First-principles data

BaSrZnP2 [Cmc21, no. 36], conduction-band electrons by r2SCAN + spin-orbit coupling (remark: The undoped crystal's own electrons and holes change the coefficient by 10 μV/K or more up to 10¹⁸ per cm³ at 900 K, and the second set's often at heavier doping and lower temperature too. Those values hang on the gap, and on giving electrons and holes the same relaxation time. r2SCAN usually makes a gap too narrow. HSE06 gives these bands a gap of 1.28 eV) → absolute Seebeck coefficient S(T = 600 K) at doping level N = 1e+18 cm⁻³ -500 μV/K, absolute Seebeck coefficient S(T = 600 K) at doping level N = 1e+19 cm⁻³ -304 μV/K, absolute Seebeck coefficient S(T = 600 K) at doping level N = 1e+20 cm⁻³ -134 μV/K, absolute Seebeck coefficient S(T = 600 K) at doping level N = 1e+21 cm⁻³ -46 μV/K
RbLiZnTe2 [P3m1] by SevenNet-l3i5 (machine-learned potential) → atomic volume 31.9 Å³/atom
Cs2In2As2O7 [Imm2, no. 44] by r2SCAN + spin-orbit coupling → valence-band spin-splitting energy 1 meV, spin-splitting energy ΔE (CB) 0.00 meV
NbCu [Cmcm, no. 63] by DFT-HSE06 → D(E) averaged from about 0.2 eV below to about 0.2 eV above EF 0.576 states/eV per atom
Ag5ICl8 [I-4m2, no. 119] by r2SCAN+rVV10 → hull distance 86 meV/atom, crystal binding energy relative to isolated atoms 2.50 eV atom⁻¹, calculated density 4.42 g/cm3, formation energy per atom including spin-orbit coupling -0.509 eV atom⁻¹
BaLaAgSe3 [Cmcm] by r2SCAN+rVV10 → hole effective mass along the a axis 0.73 m0, effective mass of holes in the b direction 1.1 m0, c-axis hole effective mass 1.3 m0
Sr2GaWO6 [P21/c] by r2SCAN+U → average atomic basin volume of strontium from Bader analysis 15.5 Å³, average atomic basin volume of gallium from Bader analysis 6.7 Å³, average atomic basin volume of tungsten from Bader analysis 9.4 Å³, average atomic basin volume of oxygen from Bader analysis 12.4 Å³
amorphous As27Ge20Si10Te43 by DFT-HSE06 (remark: a learned potential made the glass) → computed band gap excluding tail states 1.426 eV
Ba2ZnTeO6 [Fm-3m, no. 225], gap: own, wavelength: 532, pitch: 239, height: 266 by Meep, on r2SCAN → efficiency of one zone of a flat lens at a wavelength of 532 nm 30.1 %
La2Pd12P7 [P-3] by DFT-r2SCAN → heat of formation -0.78 eV atom⁻¹
ScNi15Zn4 [P4/mmm, no. 123] by DFT-r2SCAN → atomic volume 11.3 Å³/atom
SrAg2CoF8 [P1, no. 1] by r2SCAN+U → magnetization M 0.00 μ_B/atom
TaPt7 [Fm-3m, no. 225] by PET-MAD-S 1.6 (machine-learned potential) → heat of formation -0.37 eV atom⁻¹
C17H17O5P [P21, no. 4], chlorine-on-oxygen substitution (Cl_O), 2a position, fractional coordinates 0.13, 0.66, 0.6, equilibrated with the crystal's decomposition phases by r2SCAN+rVV10 with HSE06 band edges (remark: further charges may be stable) → formation energy in the +1 charge state with the Fermi level at the valence band maximum -1.15 eV
LaVNiP2 [I-4m2, no. 119] by DFT-r2SCAN → CIELAB lightness L* 74, CIE a* 3, b* 2, CIE 1976 a,b chroma 4
TaSbAs [P1] by DFT-PBEsol → atomic volume 19.9 Å³/atom